First-principles data

Mo2O35V2W8 (No. 2) by r2SCAN+rVV10 -> cell volume V (Z = 1) 639.7 Å³
Li4Y3VO8 (C2) by r2SCAN+U -> cell volume V (32 atoms) 371.5 Å³
Au2Er (No. 139) by DFT-PBE -> volume of the unit cell 124.5 Å³, number of formula units Z 2, volume per atom 20.75 Å³
InLaPd2 (No. 194) by r2SCAN+rVV10 -> volume of the conventional unit cell 173.9 Å³, number of formula units Z 2, volume per atom 21.74 Å³
AlAs2In4Sb3 (No. 44) by DFT-r2SCAN -> volume of the conventional unit cell 623.1 Å³, number of formula units Z 2
nickel(II) hexafluoroantimonate (No. 2) by DFT (LDA) -> unit cell volume (Z = 1) 178.9 Å³
Al3InP4 (No. 215) by GFN1-xTB (tight binding) -> cell volume V 181.2 Å³, number of formula units Z 1, volume per atom 22.65 Å³
Al3IrTa2 (No. 194) by rev-vdW-DF2 -> conventional cell volume (Z = 2) 184.0 Å³
CaF6Ir (No. 148) by DFT-r2SCAN -> cell volume V (hexagonal axes, 24 atoms) 358.8 Å³
AsLi2Pt (No. 216) by r2SCAN+rVV10 -> unit cell volume 216.3 Å³, number of formula units Z 4
Cs2FeH6Na (No. 164) by DFT-PBEsol -> unit-cell volume (10 atoms) 181.3 Å³
GeLi2PbS4 (No. 121) by DFT-r2SCAN -> unit-cell volume 334.9 Å³, number of atoms in the cell 16
Cs2FeO4Si (No. 7) by r2SCAN+U -> cell volume (16 atoms) 279.2 Å³, volume per atom 17.45 Å³
zirconium germanate (No. 141) by optB88-vdW -> cell volume V (Z = 4) 292.1 Å³, volume per atom 12.17 Å³
Nb3Si4Zr (No. 25) by DFT-PBE -> unit cell volume 131.5 Å³, number of formula units Z 1, volume per atom 16.44 Å³
BaSb(PO4)2 (P-3) by DFT-r2SCAN -> unit cell volume (Z = 1) 168.8 Å³, volume per atom 14.07 Å³
AsGaMgO (No. 29) by DFT-HSE06 -> cell volume 269.9 Å³, number of atoms in the cell 16
zinc-blende magnesium selenide by PBEsol+D3(BJ) -> unit cell volume 207.3 Å³, number of atoms in the cell 8
Y2ScInN4 (Cm) by DFT-PBE -> volume of the unit cell 217.1 Å³, number of formula units Z 2
GdNi2Pd2In (Imm2) by SevenNet-0 (machine-learned potential) -> volume of the conventional unit cell (12 atoms) 199.2 Å³, volume per atom 16.60 Å³
La7Ni16 (No. 121) by DFT-r2SCAN -> cell volume V (Z = 2) 758.1 Å³
Sc6CoRu (I4/mmm) by DFT-r2SCAN -> unit-cell volume (Z = 2) 332.0 Å³, volume per atom 20.75 Å³
Ni3O4 (No. 65) by DFT-r2SCAN (remark: not the ground state; doubtful) -> volume of the conventional unit cell (14 atoms) 131.4 Å³
C4Hg3Nb2Ta6 (No. 164) by DFT-r2SCAN -> unit cell volume (Z = 1) 232.7 Å³, volume per atom 15.51 Å³